Simulation summary

Crystal & Space group & Theory & Average interband ε₂ between 800 and 2500 nm \\
\hline
orthorhombic LaPtAg & Cmcm, #63 & r²SCAN & 24 \\
tetragonal Co$_8$Au & I4/mmm, #139 & r²SCAN & 44 \\
hexagonal YPd$_2$B & P6$_2$22, #180 & r²SCAN & 37 \\
AuCa2Sn2Zn & P-6m2 & r²SCAN & 21 \\
Zr2Ti3S2 & C2/m & r²SCAN & 43 \\
tetragonal La$_2$MgIr$_3$P$_4$ & P-4m2, #115 & r²SCAN & 22 \\
tetragonal LaMgIn$_3$ & I-4m2, #119 & r²SCAN & 32 \\
tetragonal CaRu$_2$Sb$_2$ & I4/mmm, #139 & r²SCAN & 15 \\
tetragonal ZrPd$_2$Pt$_5$ & I4/mmm, #139 & r²SCAN & 59 \\
Hf2RuB2 & P4/mbm & r²SCAN & 26 \\
monoclinic PdAg$_4$Au & C2/m, #12 & r²SCAN & 23 \\
monoclinic BiSn$_4$Te$_2$Se & P2/m, #10 & r²SCAN+rVV10 & 44 \\
KTa2Te4 & C2/m & r²SCAN+rVV10 & 10 \\
tetragonal SrAgGa$_2$Al & I-4m2, #119 & r²SCAN & 19 \\
trigonal Mg$_2$Au$_3$Ga & P-3m1, #164 & r²SCAN & 52 \\
trigonal U$_2$N$_2$S & P-3m1, #164 & r²SCAN & 13 \\
YbRu2P2 & I4/mmm & r²SCAN & 29 \\
orthorhombic Ca$_4$AlGe$_3$ & Pmm2, #25 & r²SCAN & 8.4 \\
orthorhombic TmRhB$_4$ & Pbam, #55 & r²SCAN & 20 \\
rhombohedral La$_4$Ir$_2$Te & R-3m, #166 & r²SCAN+rVV10 & 30 \\
tetragonal ScTaFeRu & P4mm, #99 & r²SCAN & 29 \\
tetragonal Pt$_9$InSb$_2$ & P4/mmm, #123 & r²SCAN & 19 \\
orthorhombic HfGa & Pbcm, #57 & r²SCAN & 37 \\
Cu2RhSeS2 & C2/m & r²SCAN & 17 \\
rhombohedral Sc$_2$MgAu$_4$Sn & R-3m, #166 & r²SCAN & 44 \\
tetragonal LaCuAsP & I4/mmm, #139 & r²SCAN & 14 \\
hexagonal La$_2$Os$_2$Cl & P6$_3$/mmc, #194 & r²SCAN+rVV10 & 18 \\
tetragonal VNiZn$_2$ & P4/mmm, #123 & r²SCAN & 31 \\
tetragonal Sr$_2$Zn$_4$SnSi$_3$ & P-4m2, #115 & r²SCAN & 17 \\
Fe3Pt & Cmcm & r²SCAN & 40 \\
Zr2AsN & P63/mmc & r²SCAN & 38 \\
TaPd8Au2 & C2/m & r²SCAN & 60 \\